disodium oxide (Fm-3m), uniaxially strained by -1% along [001] | PBEsol (remark: without LO-TO splitting) | top optical phonon: 286 cm-1
SnMnNaS4 (P2/m) | PBE | largest atomic moment: 3.38 μB | magnetisation: 0.27 T | size of the spin polarisation at Fermi level: 52 % | lead of parallel spins over the best other order: 5 meV per magnetic atom